Simulation summary

Task: estimate the derived from AMSET without the carriers' screening of phonons (r²SCAN's bands fitted to HSE06's, with spin-orbit coupling), and from the phonons' Boltzmann equation (r²SCAN) result for orthorhombic GaAl2N3 (space group #36) (temperature: 300).
Answer: ZT_max (p-type, T = 600 K, κph scaled from 300 K) 0.0102

Q: What does derived from AMSET without the carriers' screening of phonons (r²SCAN's bands fitted to HSE06's, with spin-orbit coupling), and from the phonons' Boltzmann equation (r²SCAN) give for wurtzite-derived Mg2SbN3?
A: The ZT_max (p-type, T = 600 K, κph scaled from 300 K) is 0.0114.